First-principles data

CuAl3 (space group Pm-3m) was studied in PBEsol, where its conventional cell volume (Z = 1) equals 59.10 Å³.
tetragonal SrMoO4 was studied in PBE, where its conventional cell volume equals 363.8 Å³ and its number of atoms in the cell equals 24.
Within r2SCAN, Ba4Ga3Si (space group #25) is found to have a conventional cell volume (Z = 1) of 277.2 Å³ and a volume per atom of 34.65 Å³.
Mg4SSe3 (space group Pm) was studied in PBEsol, where its conventional cell volume equals 201.5 Å³, its number of atoms in the cell equals 8 and its volume per atom equals 25.18 Å³.